Computed values

With PBEsol, we obtain for magnesium metastannate [Cmcm] a volume of 10.9 A^3/atom.